First-principles data

With r2SCAN, we obtain for ErHS in #129 (remark: 4f moments left out) a net spin moment of 0.0 μ_B/atom.